At the r²SCAN+rVV10 with HSE06 band edges level, a C dopant on a Sb site (CSb) in AgBaSb in P63/mmc (in the growth environment that most promotes this defect) shows a defect formation energy with EF halfway between the VBM and CBM of 3.58 eV.